formula	space group	system	functional	result
intermetallic HfTiNbZn	P4mm, No. 99	-	SevenNet-l3i5 (machine-learned potential)	lowest Γ-point phonon frequency excluding acoustic modes (imaginary reported as negative) 96.14 cm-1
LuYO3 (lutetium yttrium oxide)	P21/m, No. 11	-	DFT-PBEsol	lowest Γ-point phonon frequency excluding acoustic modes (imaginary reported as negative) 105.9 cm-1; average high-frequency dielectric constant 3.851; directionally averaged long-wavelength refractive index 1.962
BaSrBiF (barium strontium bismuth fluoride)	P4/nmm, No. 129	-	PBEsol+D3	lowest Γ-point phonon frequency excluding acoustic modes (imaginary reported as negative) 36.02 cm-1
Be2Sn2P3As	C2, No. 5	-	DFT (r2SCAN)	lowest Γ-point phonon frequency excluding acoustic modes (imaginary reported as negative) 99.19 cm-1
NaAgIn2S4 (sodium silver indium sulfide)	I-4, No. 82	in the NaAgGa2S4 lattice	MACE-MPA-0+D3(BJ) (machine-learned potential)	lowest Γ-point phonon frequency excluding acoustic modes (imaginary reported as negative) -33.02 cm-1
intermetallic CrCo3	Pm-3m, No. 221	-	DFT (LDA)	lowest Γ-point phonon frequency excluding acoustic modes (imaginary reported as negative) 186.2 cm-1
NiSnF6 (nickel tin fluoride)	R-3, No. 148	-	HSEsol	lowest Γ-point phonon frequency excluding acoustic modes (imaginary reported as negative) 112.6 cm-1
Ge7C	Amm2	+0.8% biaxial strain in the (001) plane	PET-MAD-S 1.6 (machine-learned potential)	lowest Γ-point phonon frequency excluding acoustic modes (imaginary reported as negative) 64.25 cm-1